Q: What does Boltzmann equation in r²SCAN give for Ag2NiGa2Te5 (C2) (temperature: 300)?
A: The mean fractional phonon linewidth ⟨Γ/ω⟩ at T = 300 K from r²SCAN is 2.4 % and the wave-like tunneling fraction of the lattice thermal conductivity at 300 K from the Boltzmann transport equation with r2SCAN is 6.53 %.